Calculated properties

Q: What does DFT (r2SCAN) give for CuGaO₃ [C2/c, no. 15]?
A: The ρ is 5.53 g/cm^3, the ΔE vs. competing phases is 41 meV/atom and the atomisation energy per atom is 4.37 eV/atom.

Task: estimate the DSH result for Pb2ZrO4 [I4/mmm].
Answer: calculated band gap Eg 3.11 eV

Task: estimate the DFT (r2SCAN) result for K3Ge2Nb3O13 [P-62m].
Answer: calculated band gap Eg 3.01 eV

Task: estimate the DFT (r2SCAN) result for ScSbO₄ [Cmmm, no. 65] (for T = 300 K).
Answer: frequency below which phonons contribute 50% of κL in 100 nm grains 149 cm^-1 and frequency below which phonons contribute 90% of κL in 100 nm grains 343 cm^-1

Q: What does hybrid DFT (HSE06) give for an O-site vacancy (VO) in SrZr₄(AsO₄)₆ [R3̄, no. 148] (18f site, fractional coordinates 0.01, 0.18, 0.09)?
A: The trap level Et − Ev (2+/0) is 2.67 eV and the trap depth Ec − Et (2+/0) is 3.74 eV.

Task: estimate the DFT (r2SCAN) result for CaSi₃ in contact with HfO₂ (remark: a learned potential made the glass; this method failed a lab check: effective work function on HfO₂).
Answer: effective work function 3.320 eV

Task: estimate the DD-RSH-CAM result for CaAl₂O₄ [P2₁/m, no. 11].
Answer: calculated DD-RSH-CAM minimum direct gap minus fundamental gap 0.00 eV

Task: estimate the r2SCAN+rVV10 result for C8H18MnN16O6 [P-1].
Answer: saturation magnetic polarisation Js 0.13 T

Task: estimate the r2SCAN+rVV10 result for Rb4InGe3Br12 [Im-3m].
Answer: barycentre of the filled part of the Ge 4s band referenced to the Fermi energy -7.64 eV, 4p-projected electron count per Ge site in the occupied bands 1.8, 4p-projected electron count per Br site in the occupied bands 5.4 and barycentre of the filled part of the Br 4p band referenced to the Fermi energy -3.62 eV

Q: What does DFT (r2SCAN) give for the (101) surface of LaYV2O8 [I-4m2] (ending in Y over 2 O, from the bulk band edges)?
A: The conduction band minimum below the vacuum level is 2.87 eV.

Task: estimate the hybrid DFT (HSE06) result for Ti-site Si (SiTi) in TiO₂ glass (site-averaged) (remark: this method missed its lab check; a learned potential made the glass).
Answer: vertical transition level (+1 → 0) relative to the valence band maximum 2.55 eV and vertical transition level (+1 → 0), depth below the conduction band minimum 1.68 eV

Q: What does r2SCAN+rVV10 give for TaV3Te8 [P-6m2]?
A: The Ta atomic magnetic moment μ(Ta) is 0.40 μ_B.

Q: What does DFT (PBEsol) give for Li2AgBiBr6 [R3] (on the lattice of Li2AgBiCl6)?
A: The wavenumber of the lowest-lying optical phonon at the Brillouin zone centre (negative if imaginary) is 35.72 cm^-1, the average ε∞ is 5.650, the directionally averaged long-wavelength refractive index is 2.377 and the birefringence (ne − no) is -0.083.

Task: estimate the r2SCAN+U result for MnNb₃O₈ [Cm, no. 8].
Answer: band gap pressure coefficient -10.6 meV/GPa, calculated volume deformation potential of the band gap aV 1.75 eV, calculated direct-gap volume deformation potential aV 0.80 eV, d ln M/d ln V 0.21 and bulk modulus B 165 GPa

Task: estimate the r2SCAN + SOC result for p-type transport in C₆H₈AgN₃O₂ [P2₁, no. 4].
Answer: S (300 K, doping 1e+18 cm⁻³) 704 uV/K, S (300 K, doping 1e+19 cm⁻³) 505 uV/K, S (300 K, doping 1e+20 cm⁻³) 308 uV/K and S (300 K, doping 1e+21 cm⁻³) 116 uV/K

Task: estimate the DFT (r2SCAN) result for Mg₄GaBi₂ [P1, no. 1].
Answer: bulk modulus K 34 GPa

Task: estimate the DFT (r2SCAN) result for BiZn₂VO₆ [P1̄, no. 2].
Answer: rms vibrational amplitude of bismuth along a single axis at T = 0 K 0.032 angstrom, rms vibrational amplitude of zinc along a single axis at T = 0 K 0.045 angstrom, rms vibrational amplitude of vanadium along a single axis at T = 0 K 0.039 angstrom and rms vibrational amplitude of oxygen along a single axis at T = 0 K 0.061 angstrom

Task: estimate the r2SCAN+U+rVV10 result for Cs₃CoBr₅ [I4/mcm, no. 140].
Answer: E_VBM − E_VBM(opposite spin) 0.01 eV and spin splitting between the conduction band edges 1.48 eV

Task: estimate the DFT (r2SCAN) result for ReO3-type CaZrF₆.
Answer: ρ 2.62 g/cm^3, ΔE vs. competing phases 37 meV/atom and atomisation energy per atom 5.72 eV/atom

Task: estimate the DFT (r2SCAN) result for CaMgCuAl [C2/m, no. 12].
Answer: bare Drude plasma energy 4.85 eV, minimum Drude plasma frequency over polarization directions 3.92 eV, energy of the lowest plasmon mode 11.95 eV, plasmonic quality factor −ε1/ε2 at 633 nm 1.0, total solar absorptance of an opaque surface 25 % and fraction of daylight transmitted by a 10-nm-thick film 32 %

Q: What does r2SCAN+rVV10 give for KCaCu2Sb2 [P-3m1]?
A: The atomic volume is 26.0 Å^3/atom.

Task: estimate the DD-RSH-CAM result for Al3As2Bi [Imm2] (on the lattice of Al3As2Sb).
Answer: calculated lowest direct band-gap energy E_dir 1.177 eV

Q: What does DFT (r2SCAN) give for SrNiPN [P4/nmm, no. 129]?
A: The energy width ΔE of the hyperbolic window is 0.45 eV and the average interband ε₂ between 800 and 2500 nm is 3.9.

Task: estimate the r2SCAN+rVV10 result for TaNbTe6 [Amm2].
Answer: bulk modulus K 42 GPa

Q: What does DFT (r2SCAN) give for La2Pt4AgSb3 [P-4m2]?
A: The atomic volume is 22.4 Å^3/atom.

Task: estimate the hybrid DFT (HSE06) result for LaY₃Mo₄O₁₄ [P1̄, no. 2].
Answer: magnitude of the largest Mo magnetic moment within atomic spheres 1.14 μ_B

Task: estimate the DFT (r2SCAN) result for Ti₂AlCu [P4/mmm, no. 123] (at the lattice parameters of Ti₂AlAg).
Answer: average nearest-neighbor distance 2.785 angstrom and average distance from the Cu site to its 12 nearest neighbors 2.852 angstrom

Task: estimate the a learned potential, on a structure that the potential relaxed and DFT didn't result for NbBeB [P6₃/mmc, no. 194].
Answer: mean atomic volume of the structure optimised with a machine-learned potential and not with DFT 9.94 Å^3/atom, MLFF formation energy E_form of the MLFF-optimised structure without DFT re-optimisation -0.687 eV/atom and energy relative to competing phases from a machine-learning potential, on a geometry optimized with the potential but not with DFT 13 meV/atom

Q: What does DFT (PBEsol) give for Ti₅MoFe₆ [Immm, no. 71] (+2.4% [100] uniaxial strain)?
A: The electronic DOS in a window of about ±0.4 eV centered on the Fermi energy is 0.852 states/eV per atom, the spin polarisation near the Fermi level is 31.53 %, the largest atomic spin magnetic moment is 0.555 μ_B, the ΔE vs. the undeformed cell is 4.176 meV/atom and the uniaxial stress (tension positive) is 4.875 GPa.

Q: What does HSE03 give for NaCuS [P63/mmc]?
A: The bulk modulus K is 48 GPa.

Task: estimate the r2SCAN+rVV10 result for Hf2Te3 [P21/m].
Answer: real dielectric function ε1(633 nm) 8.0 and ε2 at 633 nm 8.8

Task: estimate the DFT (r2SCAN) result for Sc₂Au₄Zn₃ [C2/m, no. 12].
Answer: mean net atomic charge of Sc from Bader analysis 1.67 e, mean net atomic charge of Au from Bader analysis -1.05 e and mean net atomic charge of Zn from Bader analysis 0.28 e